Simulation summary

formula, space group, theory, states at the Fermi level per eV per atom of its element (Ru 4d), states at the Fermi level per eV per atom of its element (Pd 4d), states at the Fermi level per eV per atom of its element (Ga 4s), states at the Fermi level per eV per atom of its element (Ga 4p)
Ru3PdGa4, Pmmm, r²SCAN, 0.57, 0.096, 0.024, 0.11